Calculated properties

## Ta2Se [P4/nmm]
PBEsol results
logarithmic average phonon frequency ω_log with spin-orbit coupling: 12.8 meV
clean-limit London penetration depth with spin-orbit coupling: 114 nm
clean-limit coherence length with SOC: 43 nm
superconducting gap variation over the Fermi surface with SOC: 43 %
product λ⟨ω²⟩ of EPC constant and mean square phonon frequency (SOC included): 168 meV²